Calculated properties

Crystal, Symmetry, Theory, Result
hexagonal Y2MgC, P6_3/mmc, r2SCAN, average QTAIM charge of Y 1.54 e; average QTAIM charge of Mg -0.73 e; average QTAIM charge of C -2.34 e
tetragonal Sc2CoZnC, P4/mmm, r2SCAN, enthalpy of formation -0.43 eV atom⁻¹
monoclinic CsRb2AgF6, P2_1/c, r2SCAN, number of electrons in occupied 2p states per F atom 5.7; centre of gravity of the occupied F 2p states with respect to the top of the valence band -2.07 eV
PaOI, R-3m, r²SCAN+rVV10, enthalpy of formation -2.44 eV atom⁻¹
orthorhombic KY(TeO3)2, Pnma, r2SCAN, electronic dielectric constant 3.34; ionic part of the relative permittivity 6.09; refractive index 1.83; refractive index anisotropy (Δn) 0.080; below-gap reflectance 0.086; electronic contribution to the polarizability 18.4 Å³ per formula unit
tetragonal Y2TiIr4P3, P-4m2, r2SCAN, partial DOS of Y 4d states at EF per eV and Y atom 0.71; partial DOS of Ti 3d states at EF per eV and Ti atom 1.44; partial DOS of Ir 5d states at EF per eV and Ir atom 0.34; partial DOS of P 3p states at EF per eV and P atom 0.26
Cs2RbScBi2, Ibam, r²SCAN+rVV10, E(VB) − E(VB−1) 0.45 eV
hexagonal HfCuAl, P-62m, r2SCAN, absolute value of the nuclear quadrupole coupling constant of aluminum 2.97 MHz; max. NQR freq. (Al) 0.887 MHz